orthorhombic tridymite (SiO2) (C2221); SevenNet-0 (machine-learned potential); cell volume (Z = 8) 379.2 Å³; volume per atom 15.80 Å³
tetragonal intermetallic Ti4NiBi2 (I4/mcm); DFT (r2SCAN); cell volume (Z = 4) 543.8 Å³; volume per atom 19.42 Å³
hexagonal intermetallic TiAg2 (P6/mmm); DFT (LDA); cell volume 47.66 Å³; number of atoms in the cell 3
tetragonal intermetallic PtNi2Al (I-4m2); DFT-PBEsol; cell volume (Z = 2) 98.01 Å³; volume per atom 12.25 Å³
V4AlSn (I422); MACE-MPA-0 (machine-learned potential); cell volume (Z = 2) 195.5 Å³; volume per atom 16.29 Å³
tetragonal Mg3 N4 Si1 Sr1 (I4_1/a); DFT (r2SCAN); cell volume 1797 Å³; number of formula units Z 16
VMo2S4 (C2/m); DFT (r2SCAN); cell volume (14 atoms) 231.4 Å³; volume per atom 16.53 Å³
hexagonal Al1 B1 N1 P1 (P-6m2); PBEsol+D3; cell volume 59.21 Å³; number of formula units Z 1
cubic silver (Ag) (Fm-3m); DFT-PBEsol; cell volume 66.49 Å³; number of atoms in the cell 4
cubic CsRb2P (cesium rubidium phosphide) (Fm-3m); MS2; cell volume 594.9 Å³; number of formula units Z 4
trigonal InGa3S4 (indium gallium sulfide) (P3m1); PBE+D3(BJ); cell volume 180.4 Å³; number of formula units Z 1; volume per atom 22.55 Å³
Pb4SiGe3 (Pmm2); hybrid DFT (HSE06); cell volume 242.2 Å³; number of formula units Z 1
orthorhombic ordered CdS0.6Te0.4 (Imm2); DFT-PBEsol; cell volume 563.5 Å³; number of atoms in the cell 20
orthorhombic sodium sulfide (Na2S) (Amm2); DFT (r2SCAN); cell volume 884.5 Å³; number of atoms in the cell 42
CoPd (Pmmm); PET-OMat-S (machine-learned potential); cell volume (6 atoms) 79.67 Å³
monoclinic O1 Se1 Zn2 (P2_1); r2SCAN+rVV10; cell volume (80 atoms) 1366 Å³; volume per atom 17.08 Å³